DFT-r2SCAN gives the complex formed by a substitutional Mg impurity at the Al site and a substitutional C impurity at the Al site in α-aluminum(III) oxide (remark: C_Al–Mg_Al(-4) has rearranged away from the named sites; the host may rearrange around C_Al–Mg_Al(-4); C_Al–Mg_Al(-4) may not be converged) a (-2/-4) thermodynamic transition level above the valence band edge of 5.59 eV.
r²SCAN+rVV10 with HSE06 band edges predicts that a substitutional Co impurity at the Zn site in trigonal CaZn2Sb2 (P-3m1, #164) (remark: further charges may be stable) has a (0/-1) thermodynamic transition level above the valence band edge of 0.10 eV and a (0/-1) thermodynamic transition level below the conduction band edge of 0.41 eV.
DFT-HSE06 gives a missing S atom in hexagonal tungsten sulfide selenide (WSeS) (P-6m2, #187) a (0/-1) thermodynamic transition level above the valence band edge of 0.98 eV and a (0/-1) thermodynamic transition level below the conduction band edge of 0.20 eV.
DFT-HSE06 predicts that the complex formed by Si at a substitutional site and N at a substitutional site in germanium-I has a (+1/0) thermodynamic transition level above the valence band edge of 0.09 eV, a (+1/0) thermodynamic transition level below the conduction band edge of 0.66 eV, a (0/-1) thermodynamic transition level above the valence band edge of 0.31 eV and a (0/-1) thermodynamic transition level below the conduction band edge of 0.44 eV.
PBE0 gives the complex formed by a missing La atom and a substitutional Zr impurity at the La site in hexagonal lanthanum sesquioxide (P-3m1, #164) a (-2/-3) thermodynamic transition level above the valence band edge of 5.46 eV.
r²SCAN+rVV10 with HSE06 band edges predicts that a S-on-W antisite defect in orthorhombic WMoS4 (Cmm2, #35) has a (0/-1) thermodynamic transition level above the valence band edge of 0.75 eV, a (0/-1) thermodynamic transition level below the conduction band edge of 0.78 eV, a (-1/-2) thermodynamic transition level above the valence band edge of 1.33 eV and a (-1/-2) thermodynamic transition level below the conduction band edge of 0.21 eV.
r²SCAN with HSE06 band edges gives a substitutional F impurity at the O site in hexagonal Bi3(TeO6)(BO3) (P63, #173) (site 6c at 0.21 0.75 0.34) a (+1/-1) thermodynamic transition level above the valence band edge of 2.57 eV and a (+1/-1) thermodynamic transition level below the conduction band edge of 1.46 eV.
DFT-HSE06 gives a substitutional As impurity at the Se site in monoclinic RbBSe3 (P21/c, #14) (site 4e at 0.44 0.68 0.68) a (+1/0) thermodynamic transition level above the valence band edge of 0.63 eV, a (+1/0) thermodynamic transition level below the conduction band edge of 1.87 eV, a (0/-1) thermodynamic transition level above the valence band edge of 0.99 eV and a (0/-1) thermodynamic transition level below the conduction band edge of 1.51 eV.
DFT-HSE06 predicts that a substitutional Al impurity at the Sn site in cubic Bi12SnO20 (I23, #197) has a (+1/-1) thermodynamic transition level above the valence band edge of 0.76 eV and a (+1/-1) thermodynamic transition level below the conduction band edge of 2.75 eV.
DFT-HSE06 gives P on C's site next to Si on C's site in C (Fd-3m) a (+1/-1) thermodynamic transition level above the valence band edge of 4.64 eV and a (+1/-1) thermodynamic transition level below the conduction band edge of 0.66 eV.
DD-RSH-CAM gives a missing Se atom in tetragonal HgBeSe2 (I-42d, #122) a (+2/0) thermodynamic transition level above the valence band edge of 1.10 eV and a (+2/0) thermodynamic transition level below the conduction band edge of 1.07 eV.
DFT-r2SCAN predicts that a gallium–arsenic divacancy in CuAu-I ordered InGaAs2 (an ordered alloy) (remark: at or just beyond a band edge in HSE06) has a (+1/0) thermodynamic transition level above the valence band edge of -0.07 eV.
r²SCAN+rVV10 with HSE06 band edges gives Hg on Ge's site in Hg2GeO4 (Fddd) (remark: further charges may be stable) a (-1/-2) thermodynamic transition level above the valence band edge of 1.84 eV and a (-1/-2) thermodynamic transition level below the conduction band edge of 0.45 eV.
r²SCAN with HSE06 band edges predicts that a substitutional vanadium impurity at the Sc site in monoclinic ScGa7N8 (Cm, #8) (remark: further charges may be stable) has a (+2/+1) thermodynamic transition level above the valence band edge of 1.70 eV, a (+2/+1) thermodynamic transition level below the conduction band edge of 1.68 eV, a (+1/0) thermodynamic transition level above the valence band edge of 2.33 eV and a (+1/0) thermodynamic transition level below the conduction band edge of 1.05 eV.
r²SCAN+rVV10 with HSE06 band edges gives a Sc interstitial in rhombohedral ScSb3Te6 (R-3m, #166) (remark: further charges may be stable) a (+1/0) thermodynamic transition level above the valence band edge of 0.98 eV and a (+1/0) thermodynamic transition level below the conduction band edge of 0.00 eV.
r²SCAN+rVV10 with HSE06 band edges predicts that a substitutional N impurity at the Se site in 3R-molybdenum(IV) selenide (R3m, #160) (site 3a at 0 0 0.25) has a (0/-1) thermodynamic transition level above the valence band edge of 0.14 eV and a (0/-1) thermodynamic transition level below the conduction band edge of 1.27 eV.
DD-RSH-CAM gives a substitutional Mg impurity at the Ac site in monoclinic AcBi3S6 (P21/m, #11) a (+1/-1) thermodynamic transition level above the valence band edge of 0.91 eV and a (+1/-1) thermodynamic transition level below the conduction band edge of 1.19 eV.
r²SCAN with HSE06 band edges predicts that a substitutional N impurity at the O site in xenotime-type scandium orthoarsenate (remark: further charges may be stable) has a (0/-1) thermodynamic transition level above the valence band edge of 2.67 eV and a (0/-1) thermodynamic transition level below the conduction band edge of 3.33 eV.
r²SCAN with HSE06 band edges predicts that H at an interstitial site in cubic YAlF6 (Fm-3m, #225) has a (+1/-1) thermodynamic transition level above the valence band edge of 6.28 eV and a (+1/-1) thermodynamic transition level below the conduction band edge of 3.28 eV.
r²SCAN with HSE06 band edges gives interstitial H in MgCdO2 (R-3m) a (+1/0) thermodynamic transition level above the valence band edge of 2.92 eV and a (+1/0) thermodynamic transition level below the conduction band edge of 0.02 eV.
DD-RSH-CAM predicts that an O interstitial in β-monocalcium silicate (P-1, #2) has a (+2/+1) thermodynamic transition level above the valence band edge of 1.93 eV, a (+2/+1) thermodynamic transition level below the conduction band edge of 7.13 eV, a (+1/0) thermodynamic transition level above the valence band edge of 2.88 eV, a (+1/0) thermodynamic transition level below the conduction band edge of 6.18 eV, a (0/-2) thermodynamic transition level above the valence band edge of 5.07 eV and a (0/-2) thermodynamic transition level below the conduction band edge of 3.98 eV.
DFT-HSE06 gives a Te interstitial in trigonal Mg2TeSe (P3m1, #156) a (+2/+1) thermodynamic transition level above the valence band edge of 0.29 eV, a (+2/+1) thermodynamic transition level below the conduction band edge of 2.37 eV, a (+1/0) thermodynamic transition level above the valence band edge of 0.50 eV and a (+1/0) thermodynamic transition level below the conduction band edge of 2.17 eV.
DFT-HSE06 predicts that a substitutional Ba impurity at the Si site in amorphous SiO2 (mean over sites) (remark: this method failed its lab check; a learned potential made the glass; HSE06 spreads holes too much in silica) has a (0/-1) thermodynamic transition level above the valence band edge of 3.84 eV, a (0/-1) thermodynamic transition level below the conduction band edge of 3.65 eV, a (-1/-2) thermodynamic transition level above the valence band edge of 4.21 eV, a (-1/-2) thermodynamic transition level below the conduction band edge of 3.29 eV, a (0/-2) thermodynamic transition level above the valence band edge of 4.03 eV and a (0/-2) thermodynamic transition level below the conduction band edge of 3.47 eV.
DD-RSH-CAM predicts that H at an interstitial site in monoclinic bismuth pyrotitanate (Bi2Ti2O7) (C2/m, #12) has a (+1/0) thermodynamic transition level above the valence band edge of 3.43 eV and a (0/-1) thermodynamic transition level above the valence band edge of 4.24 eV.
DFT-HSE06 gives a substitutional Cl impurity at the O site in monoclinic stannous monofluorophosphate (SnPO3F) (P21/c, #14) (site 4e at 0.24 0.58 0.98) a (+1/-1) thermodynamic transition level above the valence band edge of 2.72 eV and a (+1/-1) thermodynamic transition level below the conduction band edge of 1.73 eV.
DD-RSH-CAM predicts that Al on Ti's site in Sr2TiO3F2 (P4/nmm) (remark: further charges may be stable) has a (0/-1) thermodynamic transition level above the valence band edge of 1.95 eV and a (0/-1) thermodynamic transition level below the conduction band edge of 4.20 eV.
r²SCAN with HSE06 band edges predicts that an In interstitial in rhombohedral In6MoO12 (R-3, #148) (remark: further charges may be stable) has a (+3/+2) thermodynamic transition level above the valence band edge of 2.68 eV and a (+3/+2) thermodynamic transition level below the conduction band edge of 0.98 eV.
DD-RSH-CAM predicts that a Hg-on-Mg antisite defect in orthorhombic Mg3HgSe4 (Pmn21, #31) (site 2a at 0 0.17 0) (remark: further charges may be stable) has a (+2/0) thermodynamic transition level above the valence band edge of 0.25 eV and a (+2/0) thermodynamic transition level below the conduction band edge of 3.04 eV.
r²SCAN with HSE06 band edges gives a substitutional Eu impurity at the Li site in orthorhombic lithium orthogermanate (Li4GeO4) (Cmcm, #63) (site 8g at 0.15 0.27 0.25) a (+2/+1) thermodynamic transition level above the valence band edge of 2.34 eV, a (+2/+1) thermodynamic transition level below the conduction band edge of 3.85 eV, a (+1/-1) thermodynamic transition level above the valence band edge of 4.84 eV and a (+1/-1) thermodynamic transition level below the conduction band edge of 1.35 eV.
r²SCAN+rVV10 with HSE06 band edges gives a substitutional F impurity at the Te site in tetragonal HgZnTe2 (P-4m2, #115) a (+1/-1) thermodynamic transition level above the valence band edge of 0.48 eV and a (+1/-1) thermodynamic transition level below the conduction band edge of 0.49 eV.
DFT-HSE06 gives a substitutional F impurity at the S site in cubic Mg3ZnS4 (P-43m, #215) (remark: further charges may be stable) a (+1/-1) thermodynamic transition level above the valence band edge of 3.40 eV and a (+1/-1) thermodynamic transition level below the conduction band edge of 0.70 eV.
DFT-HSE06 gives interstitial H in Rb3Ac2BiS6 (C2/m) a (+1/-1) thermodynamic transition level above the valence band edge of 2.24 eV and a (+1/-1) thermodynamic transition level below the conduction band edge of 1.52 eV.